BiCuPdSe3 [P2_12_12_1], magnesium dopant on a copper site by DD-RSH-CAM (remark: further charges may be stable) => charge-state transition level (+/0) referenced to the VBM 1.03 eV, charge-state transition level (+/0) under the CBM 0.00 eV
Ca3In2Si3O12 garnet, cobalt dopant on an indium site by r2SCAN with HSE06 band edges (remark: further charges may be stable) => charge-state transition level (+/0) referenced to the VBM 1.34 eV, charge-state transition level (+/0) under the CBM 4.32 eV, charge-state transition level (0/-) referenced to the VBM 2.88 eV, charge-state transition level (0/-) under the CBM 2.79 eV